Formula; Symmetry; System; Functional; Result
CdSiSb2; I-42d; at 300 K; r2SCAN+rVV10; "κph 5.9 W/mK; isotopically pure lattice thermal conductivity 6.0 W/mK; lattice thermal conductivity of a polycrystal with 100 nm grains 2.7 W/mK; lattice component of thermal diffusivity 4.6 mm²/s; CV 1.29 MJ/(m³ K); heat-capacity-weighted anharmonic linewidth (% of frequency) 1.0"
monoclinic MnFr₂Br₄; P2₁/m; -; r2SCAN+U+rVV10; "⟨V_Bader⟩(Fr) 44.2 Å^3; ⟨V_Bader⟩(Mn) 14.8 Å^3; ⟨V_Bader⟩(Br) 43.2 Å^3"
orthorhombic Zn₇CdSe₂Te₆; Pmm2; -; r2SCAN; static dielectric constant κ 10.6
Fe2Co5; C2/m; -; r2SCAN; "logarithmic volume derivative of the magnetic moment 0.43; bulk modulus (K) 198 GPa"
Zn7In6; R-3m; -; r2SCAN; "Zn-3d N(EF) per eV per Zn atom 0.007; In-5s N(EF) per eV per In atom 0.12; In-5p N(EF) per eV per In atom 0.36"
monoclinic HfO₂; P2₁/c; Sc–W defect pair (Sc_Hf–W_Hf); HSE06; "association energy for EF = Ev + Eg/2 (> 0 is attractive) 0.51 eV; association energy for neutral pair from neutral constituents (> 0 is attractive) 3.23 eV"
AlGeS; R-3m; -; r2SCAN with spin–orbit coupling; "VB spin splitting 0.00 meV; linear-in-k valence-band spin-splitting parameter 0.00 eV Å; energy separation of the spin-split conduction bands 0.00 meV; linear spin-splitting coefficient of the conduction band 0.00 eV Å"
rhombohedral Ti₂SSeTe₂; R3m; -; HSE06; theoretical min. direct gap 1.222 eV